r²SCAN gives YNiRhB2C in I-4m2 a shear modulus of elasticity of 86.3 GPa, a Young modulus of 228 GPa, a Poisson's ratio ν of 0.32, a density of 6.86 g/cm^3, a B of 209 GPa and a universal elastic anisotropy index of 0.69.

r²SCAN predicts that ordered Li2Se0.5S0.5 in P4/mmm, No. 123 has a shear modulus of elasticity of 31.6 GPa, a Young modulus of 74.4 GPa, a Poisson's ratio ν of 0.18, a density of 2.32 g/cm^3, a B of 38.6 GPa and a universal elastic anisotropy index of 0.00.

r²SCAN gives LaCo6Sn6 in P6/mmm, No. 191 a shear modulus of elasticity of 61.9 GPa, a Young modulus of 156 GPa, a Poisson's ratio ν of 0.26, a density of 8.86 g/cm^3, a B of 108 GPa and a universal elastic anisotropy index of 0.34.

r²SCAN predicts that Ba2MgNb4O9 in P4/mmm, No. 123 has a shear modulus of elasticity of 76 GPa and a Young modulus of 191 GPa.

r²SCAN gives Sr2AgIn in P21/m, No. 11 a shear modulus of elasticity of 7.8 GPa, a Young modulus of 21.4 GPa, a Poisson's ratio ν of 0.37, a density of 4.81 g/cm^3, a B of 24.6 GPa and a universal elastic anisotropy index of 4.3.

r²SCAN+rVV10 predicts that RbAmSe2 in R-3m, No. 166 has a shear modulus of elasticity of 20.9 GPa, a Young modulus of 52.8 GPa, a Poisson's ratio ν of 0.26, a density of 6.38 g/cm^3, a B of 36.8 GPa and a universal elastic anisotropy index of 0.93.

r²SCAN predicts that Y2NbMnSi2 in P-4m2, No. 115 has a shear modulus of elasticity of 56.1 GPa, a Young modulus of 141 GPa, a Poisson's ratio ν of 0.25, a density of 5.27 g/cm^3, a B of 94.4 GPa and a universal elastic anisotropy index of 0.51.

r²SCAN predicts that Er2Au2In in P4/mbm has a shear modulus of elasticity of 38.3 GPa, a Young modulus of 101 GPa, a Poisson's ratio ν of 0.32, a density of 12.4 g/cm^3, a B of 94.5 GPa and a universal elastic anisotropy index of 0.43.

r²SCAN predicts that Sc2WMoC3 in Cm, No. 8 has a shear modulus of elasticity of 124 GPa, a Young modulus of 299 GPa, a Poisson's ratio ν of 0.21, a density of 7.42 g/cm^3, a B of 158 GPa and a universal elastic anisotropy index of 0.61.

r²SCAN gives TlYP2S6 in P21 a shear modulus of elasticity of 12.8 GPa, a Young modulus of 32.7 GPa, a Poisson's ratio ν of 0.28, a density of 3.78 g/cm^3, a B of 22.7 GPa and a universal elastic anisotropy index of 1.4.

r²SCAN predicts that BaRh2 in Fd-3m, No. 227 has a shear modulus of elasticity of 31.1 GPa and a Young modulus of 85 GPa.

r²SCAN predicts that NaAl5Ti2O12 in Pbam, No. 55 has a shear modulus of elasticity of 98.9 GPa, a Young modulus of 250 GPa, a Poisson's ratio ν of 0.26, a density of 3.64 g/cm^3, a B of 169 GPa and a universal elastic anisotropy index of 0.39. As measured, it has a density of 3.6 g/cm³ (single crystal, X-ray density, Weissenberg X-ray diffraction).

r²SCAN+U+rVV10 predicts that R-phase BiFeO3 has a shear modulus of elasticity of 50 GPa and a Young modulus of 132 GPa.

r²SCAN+rVV10 gives SF6 in C2/m, No. 12 a shear modulus of elasticity of 7.2 GPa, a Young modulus of 18.3 GPa, a Poisson's ratio ν of 0.26, a density of 2.93 g/cm^3, a B of 12.8 GPa and a universal elastic anisotropy index of 0.81. Measurements on SF6 (phase not stated) find a density of 2.51 g/cm³ (solid) and a bulk modulus of 2.62 GPa.

r²SCAN predicts that Sr6CaSn(BO3)6 in R-3, No. 148 has a shear modulus of elasticity of 43.6 GPa, a Young modulus of 111 GPa, a Poisson's ratio ν of 0.27, a density of 4.28 g/cm^3, a B of 77.4 GPa and a universal elastic anisotropy index of 0.36.

r²SCAN gives ZrNb3V8B8C4 in Cmmm, No. 65 a shear modulus of elasticity of 191 GPa and a Young modulus of 468 GPa.

r²SCAN predicts that Sc2Ru3Si4 in C2/c, No. 15 has a shear modulus of elasticity of 102 GPa, a Young modulus of 258 GPa, a Poisson's ratio ν of 0.26, a density of 6.34 g/cm^3, a B of 181 GPa and a universal elastic anisotropy index of 0.12.

r²SCAN predicts that HfNi2B4 in Immm, No. 71 has a shear modulus of elasticity of 149 GPa, a Young modulus of 372 GPa, a Poisson's ratio ν of 0.25, a density of 9.03 g/cm^3, a B of 248 GPa and a universal elastic anisotropy index of 0.33.

r²SCAN predicts that CrRh6Ga in P4/mmm, No. 123 has a shear modulus of elasticity of 118 GPa, a Young modulus of 304 GPa, a Poisson's ratio ν of 0.29, a density of 11.3 g/cm^3, a B of 239 GPa and a universal elastic anisotropy index of 0.56.

r²SCAN predicts that Hf4Ge2CN in P-3m1, No. 164 has a shear modulus of elasticity of 98.4 GPa, a Young modulus of 248 GPa, a Poisson's ratio ν of 0.26, a density of 11.9 g/cm^3, a B of 172 GPa and a universal elastic anisotropy index of 0.24.

r²SCAN+rVV10 gives GdGaCl in P-3m1, No. 164 a shear modulus of elasticity of 24 GPa and a Young modulus of 59 GPa.

r²SCAN+rVV10 predicts that GeTe2 in Fdd2, No. 43 has a shear modulus of elasticity of 9.8 GPa, a Young modulus of 24.8 GPa, a Poisson's ratio ν of 0.27, a density of 4.97 g/cm^3, a B of 17.7 GPa and a universal elastic anisotropy index of 0.57.

r²SCAN predicts that Th2Fe9Si in P3m1, No. 156 has a shear modulus of elasticity of 67 GPa and a Young modulus of 170 GPa.

r²SCAN predicts that ordered KGeTa0.25Nb0.75O5 in P21, No. 4 has a shear modulus of elasticity of 43 GPa and a Young modulus of 105 GPa.

r²SCAN gives CaRuO4 in I41/amd a shear modulus of elasticity of 25.4 GPa, a Young modulus of 68.6 GPa, a Poisson's ratio ν of 0.35, a density of 3.85 g/cm^3, a B of 75.7 GPa and a universal elastic anisotropy index of 2.0.

r²SCAN predicts that Zr4GaAlC2 in P-6m2 has a shear modulus of elasticity of 96.2 GPa, a Young modulus of 233 GPa, a Poisson's ratio ν of 0.21, a density of 5.86 g/cm^3, a B of 134 GPa and a universal elastic anisotropy index of 0.03.

r²SCAN+rVV10 predicts that NiSeS in Pmn21, No. 31 has a shear modulus of elasticity of 58 GPa and a Young modulus of 142 GPa.

r²SCAN+U gives Cu2PdO3 in C2/c, No. 15 a shear modulus of elasticity of 37 GPa and a Young modulus of 105 GPa.

r²SCAN predicts that ZnAl2SnN4 in I-42m, No. 121 has a shear modulus of elasticity of 96 GPa and a Young modulus of 245 GPa.

r²SCAN predicts that Ca2NiIr3Ge4 in P-4m2, No. 115 has a shear modulus of elasticity of 30.4 GPa, a Young modulus of 84.8 GPa, a Poisson's ratio ν of 0.39, a density of 9.45 g/cm^3, a B of 131 GPa and a universal elastic anisotropy index of 0.67.

r²SCAN+rVV10 gives C14H14O3 in P-1 a shear modulus of elasticity of 6.2 GPa, a Young modulus of 16.2 GPa, a Poisson's ratio ν of 0.31, a density of 1.49 g/cm^3, a B of 13.5 GPa and a universal elastic anisotropy index of 2.2.

r²SCAN gives Sc3AuZn2 in P4/mmm, No. 123 a shear modulus of elasticity of 49.0 GPa, a Young modulus of 125 GPa, a Poisson's ratio ν of 0.27, a density of 6.83 g/cm^3, a B of 91.4 GPa and a universal elastic anisotropy index of 0.93.